{"compound": "Al₄Pd₃Sr₂Si", "space_group": "P-4m2", "method": "r²SCAN", "unscreened plasma energy of free electrons [eV]": 4.51, "least unscreened plasma energy over polarisations [eV]": 2.02, "lowest plasmon [eV]": 12.91, "plasmonic quality −ε1/ε2 at 633 nm": 0.58, "sunlight absorbed by an opaque piece [%]": 33, "daylight through a 10 nm film [%]": 29}